1. Pb4S5Zn [R-3m, rhombohedral]: DFT (r2SCAN) unit cell volume (hexagonal axes) 730.2 Å³, number of formula units Z 3
2. FePd6Pt2 [C2/m, monoclinic]: EAM (force field) unit cell volume (18 atoms) 258.3 Å³
3. NbNi2TaV2 [Amm2, orthorhombic]: DFT (r2SCAN) unit cell volume 330.7 Å³, number of atoms in the cell 24
4. 12R-lead iodide: r2SCAN+rVV10 unit cell volume (hexagonal axes, 18 atoms) 763.7 Å³
5. Ba3Cu2Si4 [C2/m, monoclinic]: DFT (r2SCAN) unit cell volume (18 atoms) 454.9 Å³, volume per atom 25.27 Å³
6. Ba2O6PbZr [P4/mmm, tetragonal]: DFT-PBEsol unit cell volume 151.9 Å³, number of formula units Z 1
7. GaInPSb [Pmm2, orthorhombic]: DFT-PBE unit cell volume (4 atoms) 112.5 Å³, volume per atom 28.11 Å³
8. F6NbY [Pm, monoclinic]: DFT (r2SCAN) unit cell volume 712.3 Å³, number of formula units Z 6